{"formula": "Rb2Au2SeS", "sg": "Amm2", "xc": "r2SCAN+rVV10", "Vzz at the Se nucleus [×10²¹ V/m²]": -26.9, "EFG asymmetry parameter η at the Se site": 0.12, "Vzz at the S nucleus [×10²¹ V/m²]": -12.1, "EFG asymmetry parameter η at the S site": 0.12, "unsigned quadrupole coupling constant (QCC) of S [MHz]": 20.3, "maximum sulfur nuclear quadrupole resonance (NQR) frequency [MHz]": 10.2}